When a self-trapped hole (STH) in Ag3P11 (Cm, no. 8) is calculated with DFT (r2SCAN) (remark: no self-trapped carrier was found), the trapping energy E_trap is 0.00 eV.

We ran r²SCAN+rVV10 on electron self-trapping in BiIn3S4 (Cc, no. 9) (remark: no self-trapped carrier was found) and found that its trapping energy E_trap is 0.00 eV.